According to r2SCAN+U+rVV10, the (10-11) surface of Rb4MnCl6 (space group R-3c) has a γ_surf of 0.3 J m-2.
According to LDA, Al3BN4 (space group P-43m) (+1% biaxial strain in the (110) plane) has a calculated lowest direct bandgap of 3.146 eV.
According to HSE06, TiC5H5Cl3 (space group P2_1/m, no. 11) has a calculated band gap of 3.8 eV.
According to r²SCAN, Ba3SrMg2Si4O14 (space group Cm) has a 46 component of the elastic stiffness tensor in Voigt notation of -1.4 GPa.
At the r²SCAN level, ThReB4 (space group Cmmm) shows an ε_1 at 633 nm of 9.4 and an imaginary part of the dielectric function at 633 nm of 15.
According to PBE+U, RbFeZn3F9 (space group P-6c2, no. 188) has a calculated E_g sampled on the k-grid (possibly larger than the full-zone gap, set to 0 when less than 0.1 eV) of 1.94 eV.
According to r2SCAN+rVV10 with HSE06 band edges, PaAs (100) on hexagonal CuAlO2 (10-10) (remark: this method failed a lab check: a barrier's change between two metals on one substrate) has a Schottky barrier height for electrons of 1.16 eV and a Schottky barrier height for holes of 2.34 eV.
At the r2SCAN+rVV10 shifted to the HSE06 gap level, Cs2TaI2Cl4 (space group I4/mmm, no. 139) shows a refractive index perpendicular to the c axis at 589 nm of 1.82 and an index of refraction for c-polarized light (589 nm) of 1.89.
At the r2SCAN + SOC level, conduction electrons in triarsenic acid (space group P-1, no. 2) shows a 900 K Seebeck coefficient when doped to 1e+18 carriers per cubic centimeter of -560 μV K⁻¹, a 900 K Seebeck coefficient when doped to 1e+19 carriers per cubic centimeter of -363 μV K⁻¹ and a 900 K Seebeck coefficient when doped to 1e+20 carriers per cubic centimeter of -178 μV K⁻¹.
According to r2SCAN with HSE06 band edges, Ga2AsSb (001) covered by Ti (remark: this method failed a lab check: a barrier's change between two contacts on one III–V crystal; this method failed a lab check: a barrier's change between two nitrides or other such compounds on Si or Ge) has a Schottky barrier height for electrons of -0.01 eV and a Schottky barrier height for holes of 0.42 eV.
At the HSE06 level, NaPd6InO8 (space group Pm-3, no. 200) shows a calculated minimum direct band gap of 0.57 eV, a calculated band gap including spin-orbit coupling of 0.49 eV and a calculated smallest direct gap including spin–orbit coupling (SOC) of 0.49 eV.
According to r²SCAN, Sr2LaCu2GaO7 (space group Ima2) has a G of 60.1 GPa, a modulus of elasticity of 155 GPa, a transverse contraction ratio of 0.29, a theoretical density of 5.91 g/cm3, a bulk modulus (K) of 124 GPa and an elastic anisotropy index Aᵁ of 0.09.
According to r²SCAN, Pd6Au5Ga (space group Immm, no. 71) has a Drude plasma frequency of 5.39 eV, a r.m.s. Fermi speed of 8.40 ×10⁵ m/s, a resistivity–mean free path product (ρλ) of 14.7 ×10⁻¹⁶ Ω m², a lowest plasma frequency ω_p of 5.32 eV, an ω_p,max of 5.47 eV and a best-axis ρλ of 14.0 ×10⁻¹⁶ Ω m².
According to r²SCAN, MgSiO3 (space group Pbcn) (at 300 K) has a median speed of heat-carrying phonons along the lowest-κ direction of 2.5 km/s and a median relaxation time of heat-carrying phonons along the lowest-κ direction of 3.4 ps.
According to LDA, Rb2Pt3Se4 (space group Fmmm, no. 69) has an atomic volume of 25 Å3/atom.
At the r2SCAN+rVV10 level, HIrS2 (space group Pmn2_1, no. 31) (remark: doubtful: it includes the strain energy of another functional's geometry) shows an E_form of -0.4 eV atom⁻¹.
At the HISS level, Nb2Mo2S7Se (space group Pm) shows an average DOS within approximately ±0.4 eV of the Fermi level of 0.304 states/eV per atom.
According to r2SCAN+rVV10, Hg3P2I2 (space group R-3m) has a bulk elastic modulus of 46 GPa.
At the r2SCAN+rVV10 level, C16H21ClNRu (space group P-1, no. 2) shows an E(VB) − E(VB−1) of 0.51 eV.
At the r2SCAN+rVV10 level, Rb2Se3 (space group Cmc2_1, no. 36) (at 300 K) shows a phonon thermal conductivity along the a axis of 0.78 W m⁻¹ K⁻¹, a lattice thermal conductivity along [010] of 0.69 W m⁻¹ K⁻¹ and a κ_lat (c axis) of 0.63 W m⁻¹ K⁻¹.
At the r2SCAN+rVV10 level, BaTb2Te4 (space group Pnma, no. 62) shows a mean net atomic charge of Ba from Bader analysis of 1.42 e, a mean net atomic charge of Tb from Bader analysis of 1.78 e and a mean net atomic charge of Te from Bader analysis of -1.25 e.
According to HSE06, Na2TiSb2S6 (space group C2/m) has a calculated band gap of 1.0 eV.
At the r²SCAN level, Tl3Cu2MgF9 (space group P4/mmm) shows a Cu–F nearest-neighbor distance of 2.04 Å, a Mg–F nearest-neighbor distance of 2.04 Å and a Tl–F nearest-neighbor distance of 2.88 Å.
At the r2SCAN+rVV10 level, P-4m2 AlInAs2(100) [zincblende (110)] on Cmce Ba2PdF6(100) shows an interface separation energy of 1.30 J m-2, a shortest film–substrate distance of 1.77 Å and a dipole-induced potential shift at the interface of 1.49 eV.
At the r²SCAN level, Ca2Cu3ZnSn4 (space group P-4m2, no. 115) shows an E_form of -0.3 eV atom⁻¹.
At the r²SCAN level, CoRh3Bi4P4 (space group P1, no. 1) (-1% biaxial strain in the (100) plane) (remark: doubtful: the average over energy may be far from the value at the Fermi level itself, and can even change the other way) shows an average DOS within approximately ±0.4 eV of the Fermi level of 0.203 states/eV per atom.
At the HSE06 level, Rb2SnTe3 (space group P-1) shows an E_form of -0.8 eV atom⁻¹.
According to PBEsol, Fe6Al2C (space group Fm-3m, no. 225) has a magnetic moment of 1.1 μB per atom.
At the PET-OMAD-S (machine-learned potential) level, TaNb2W3 (space group P4/mmm, no. 123) shows a highest phonon frequency at q = 0 for the cell used in the calculation of 236.4 cm⁻¹.
At the LDA level, MgZn3Se4 (space group Amm2) shows an atomic volume of 24 Å3/atom.
According to rSCAN, RuCo2Ni (space group Cm, no. 8) has a magnetic moment of 1.2 μB per atom.
At the strained cells' stresses (r2SCAN) level, ordered MgSn0.5Ge0.5N2 (space group Pmn2_1, no. 31) shows a longitudinal modulus M passed to AMSET of 252 GPa.